Simulation summary

Q: What does PET-OMat-S (machine-learned potential) give for W2Co3Al (No. 65)?
A: The lowest optical-branch frequency at the BZ center (negative for an imaginary mode) is 39.94 cm^-1.